Computed values

MnCu4Te4 in #121; r2SCAN+rVV10; unit-cell volume (Z = 2): 413.1 Å³; volume per atom: 22.95 Å³